Calculated properties

rhombohedral Ni$_2$RuPdAl$_4$ (R-3m)
functional: r²SCAN
energy above the hull (EAH): 64 meV/atom
cohesive energy per atom: 4.98 eV per atom
D(E$_F$): 0.46 per eV per atom
bare Sommerfeld coefficient: 8.64 mJ/(mol K²)
density ρ: 7.01 g/cm^3

Nb5Ga4 (P63/mcm)
functional: r²SCAN
energy above the hull (EAH): 16 meV/atom
cohesive energy per atom: 5.26 eV per atom
D(E$_F$): 0.37 per eV per atom
bare Sommerfeld coefficient: 7.83 mJ/(mol K²)
density ρ: 8.28 g/cm^3

rhombohedral MgSnN$_2$ (magnesium tin nitride) (R-3m)
functional: r²SCAN, harmonic
ratio of the frequencies just above and just below the lowest phonon gap in r2SCAN (1 for a gapless spectrum): 1
zero-point energy (r2SCAN): 67.1 meV/atom
vibrational contribution to the entropy at 298 K using the r²SCAN functional: 69.2 J/(mol K)

tetragonal VCo$_4$Al$_5$ (P4/mmm), (101) slab, 5.5 Å thick layer
functional: PBEsol+DMFT
electronic heat capacity coefficient: 65.16 mJ/(mol K²)

Hf6MnAu2 (Pmc21)
functional: r²SCAN
energy above the hull (EAH): 106 meV/atom
cohesive energy per atom: 5.59 eV per atom
D(E$_F$): 0.85 per eV per atom
bare Sommerfeld coefficient: 18.00 mJ/(mol K²)
density ρ: 14.18 g/cm^3
formation energy per atom including spin-orbit coupling: -0.264 eV per atom

tetragonal Ni$_9$InSn$_2$ (P4/mmm)
functional: PBEsol+DMFT
electronic heat capacity coefficient: 45.53 mJ/(mol K²)

orthorhombic La$_2$Ir$_2$In (Immm)
functional: r²SCAN
energy above the hull (EAH): 42 meV/atom
cohesive energy per atom: 5.64 eV per atom
D(E$_F$): 0.69 per eV per atom
bare Sommerfeld coefficient: 8.15 mJ/(mol K²)
density ρ: 10.87 g/cm^3
formation energy per atom including spin-orbit coupling: -0.732 eV per atom

TaVS2Se2 (R3m), on the lattice of TaMoS2Se2
functional: PBEsol+DMFT
electronic heat capacity coefficient: 21.906 mJ/(mol K²)